Calculated properties

- Ruddlesden-Popper Ba2PbO4 in I4/mmm: HSE06 hybrid DFT calculated min. direct gap 3.11 eV
- MnLa$_{3}$Sb$_{2}$O$_{3}$ in P4/nmm: r2SCAN meta-GGA maximum on-site magnetic moment 4.00 μB, net magnetization 0.00 T, absolute value of the spin polarization at E$_{F}$ 0.0 %, FM stabilisation energy against the most favourable competing order -353 meV per magnetic atom